Within DFT (r2SCAN), the (101) facet of xenotime-type scandium arsenate (top layer Sc, then 2 O) is found to have a surface formation energy of 1.0 J m-2. Within DFT (r2SCAN), the (110) surface of ErCu4Au (F-43m) (ending in half a plane of Cu over ErCu2Au) is found to have a surface formation energy of 1.7 J m-2. Within DFT (r2SCAN), the (10-11) surface of wurtsalt ZnZrN2 (P3m1) is found to have a surface formation energy of 1.4 J m-2. Within DFT (r2SCAN), the (001) facet of copper(II) orthovanadate (P21/c) (top layer O (out of VO), then O, V (out of VO) and Cu) is found to have a surface formation energy of 0.8 J m-2. Within r2SCAN+rVV10, the (101) surface of La2ReO5 (I4/m) is found to have a surface formation energy of 1.2 J m-2. Within DFT (r2SCAN), the (100) facet of yttrium fluoride (Pm-3m) is found to have a surface formation energy of 0.7 J m-2. The (100) facet of SnHg3Se4 (tin mercury selenide) (I-42m) (6.3 Å thick layer) was studied in PET-OMAD-S (machine-learned potential), where its surface formation energy equals 0.3 J m-2. Within DFT (r2SCAN), the (110) surface of Zn2PI (I-42d) is found to have a surface formation energy of 0.4 J m-2. Within r2SCAN+rVV10, the (010) facet of Ta2Co2GaSb (tantalum cobalt gallium antimonide) (Pmc21) is found to have a surface formation energy of 1.8 J m-2. The (21-31) facet of Er-Mg-Ag compound ErMgAg (P-62m) was studied in DFT (r2SCAN), where its surface formation energy equals 1.1 J m-2. The (101) surface of SiTe4 (P-4) was studied in r2SCAN+rVV10 (remark: perhaps lowered by a distortion), where its surface formation energy equals 0.3 J m-2. Within r2SCAN+rVV10, the (211) facet of GeHgSb2 (I-42d) is found to have a surface formation energy of 0.5 J m-2. The (021) facet of thionyl fluoride (Cm) was studied in r2SCAN+rVV10 (remark: perhaps lowered by a distortion), where its surface formation energy equals 0.2 J m-2. Within DFT (r2SCAN), the (0001) surface of ScRe2 (P63/mmc) (ending in half a plane of Re over Sc) is found to have a surface formation energy of 2.7 J m-2. Within DFT (r2SCAN), the (0001) facet of Co3Ni4Ge (cobalt nickel germanide) (R-3m) is found to have a surface formation energy of 1.8 J m-2. The (100) facet of Cs2TlVSe4 (cesium thallium vanadium selenide) (I-42m) (12.7 Å thick layer) was studied in hybrid DFT (HSE06), where its surface formation energy equals 0.1 J m-2.